First-principles data

Co2Pd3Si10 in #139 was studied in vdW-DF, where its unit cell volume equals 473.5 Å³ and its number of formula units Z equals 2.